Calculated properties

Q: What does r2SCAN+rVV10 shifted to the HSE06 gap give for KLaGeS₄ (space group P2₁, No. 4)?
A: The refractive index in the long-wavelength limit is 2.20, the optical permittivity ε_opt is 4.85, the 589 nm refractive index is 2.30, the Δn (long-wavelength limit) is 0.083, the birefringence at a wavelength of 589 nm is 0.102 and the V-number is 18.

Q: What does r²SCAN give for HfPt₆Al (space group P4/mmm, No. 123)?
A: The number of 5d electrons per hafnium atom in filled states is 2.9, the barycentre of the filled part of the Hf 5d band referenced to the Fermi energy is -3.91 eV, the number of 5d electrons per platinum atom in filled states is 8.9, the barycentre of the filled part of the Pt 5d band referenced to the Fermi energy is -3.66 eV, the number of 3p electrons per aluminum atom in filled states is 2.1 and the barycentre of the filled part of the Al 3p band referenced to the Fermi energy is -5.03 eV.

Q: What does r²SCAN give for Rb₃Am(PO₄)₂ (space group P-3m1, No. 164)?
A: The energy above the convex hull is 0.0 meV atom⁻¹, the cohesive energy Ec is 5.08 eV per atom, the mass density is 4.84 g/cc and the SOC-corrected formation energy is -2.662 eV per atom.

Task: estimate the r2SCAN+rVV10 result for the (010) face of TaIr₅ (space group Cmmm, No. 65) (5.8 Å film).
Answer: theoretical electronic band gap 0.00 eV